- Na3Si17 (Fd-3m): r²SCAN optical dielectric constant (real part, 633 nm) 8.4, ε_2 at 633 nm 1.3
- Ti2RhAl (F-43m): r²SCAN DOS at the Fermi level 0.75 per eV per atom
- Cs2SiB4S9 (C2): r²SCAN r2SCAN gap without SOC 2.65 eV
- ZrGe2O6 (Pbcn): r²SCAN V/N 10.0 Å^3/atom